DFT results

When KCuP (P63/mmc) is calculated with PET-OMAD-S (machine-learned potential), the lowest optical phonon at the zone centre (negative if imaginary) is 52.86 cm⁻¹.

When WVN2 (P-6m2) is calculated with GGA-PBE, the lowest optical phonon at the zone centre (negative if imaginary) is 205.0 cm⁻¹.